Simulation summary

At the r2SCAN+rVV10 level, monoclinic Cs3Ba2USe6 (C2/m) (calculated at 300 K) shows a 50% thermal conductivity accumulation frequency at 100 nm grain size of 37 cm^-1 and a 90% thermal conductivity accumulation frequency at 100 nm grain size of 93 cm^-1.
At the DFT (r2SCAN) level, hexagonal Sc4SbN3 (P63/mmc) (calculated at 300 K) shows a 50% thermal conductivity accumulation frequency at 100 nm grain size of 154 cm^-1 and a 90% thermal conductivity accumulation frequency at 100 nm grain size of 275 cm^-1.